Computed values

[GGA-PBEsol] Zr2NiAl (Pmm2): density of states within about 0.2 eV of the Fermi energy = 1.016 states/eV per atom, mean magnitude of the group velocity on the Fermi surface = 1.951 10⁵ m/s, isotropic shear modulus μ (Hill approximation) = 27.22 GPa, Hill-averaged Young's modulus = 75.42 GPa, Poisson's ratio from the Hill-averaged bulk and shear moduli = 0.385, polycrystalline P-wave velocity = 4.792 km/s
[r²SCAN] Ti3MoC3N (R3m), -2.25% biaxial strain in the (10-10) plane, other dimensions held: density of states within about 0.2 eV of the Fermi energy = 0.345 states/eV per atom, mean in-plane stress σ∥ (positive = tensile) = -18.13 GPa
[HSE] TaHfMoRh (P4mm), on the lattice of TaNbMoRh: density of states within about 0.2 eV of the Fermi energy = 0.347 states/eV per atom
[GGA-PBEsol] BaZnPb2 (I4/mmm), +1.5% uniaxial strain along [110]: density of states within about 0.2 eV of the Fermi energy = 0.478 states/eV per atom, energy difference ΔE with respect to the unstrained lattice = 0.827 meV per atom, axial stress under uniaxial loading (tensile positive) = 0.645 GPa
[rVV10] Zr3SSeTe4 (P3m1): density of states within about 0.2 eV of the Fermi energy = 0.243 states/eV per atom
[GGA-PBEsol] TiPd4 (I4/m): density of states within about 0.2 eV of the Fermi energy = 1.005 states/eV per atom, isotropic shear modulus μ (Hill approximation) = 65.78 GPa, Hill-averaged Young's modulus = 177.9 GPa, elastic constant C11 = 276.5 GPa, elastic constant C12 = 146.0 GPa, elastic constant C13 = 178.4 GPa
[DFT-LDA] MnRh2Al3 (P4/mmm), +1.5% biaxial strain in the (001) plane: density of states within about 0.2 eV of the Fermi energy = 0.463 states/eV per atom, degree of spin polarisation around EF = -64.85 %, largest local magnetic moment (spin contribution) = 1.446 μ_B, energy difference ΔE with respect to the unstrained lattice = 5.983 meV per atom, mean in-plane stress σ∥ (positive = tensile) = 5.214 GPa
[r²SCAN] MgZr3 (I4/mmm), -1.5% biaxial strain in the (001) plane (remark: doubtful: the average over energy may be far from the value at the Fermi level itself, and can even change the other way): density of states within about 0.2 eV of the Fermi energy = 0.778 states/eV per atom
[HSE] TaMoCo6 (P-6m2) (remark: doubtful: the run may have ended in a false, metastable or unconverged electronic or spin state): density of states within about 0.2 eV of the Fermi energy = 0.508 states/eV per atom
[r2SCAN+SOC] YScAu2Ga2 (P-3m1), (11-20) surface, 6.6 Å film: density of states within about 0.2 eV of the Fermi energy = 0.697 states/eV per atom
[HSE] YLaNi4Ga2 (P-6m2): density of states within about 0.2 eV of the Fermi energy = 0.463 states/eV per atom
[GGA-PBEsol] Ti6SnSb2 (P-62m) (remark: doubtful: the average over energy may be far from the value at the Fermi level itself, and can even change the other way): density of states within about 0.2 eV of the Fermi energy = 0.723 states/eV per atom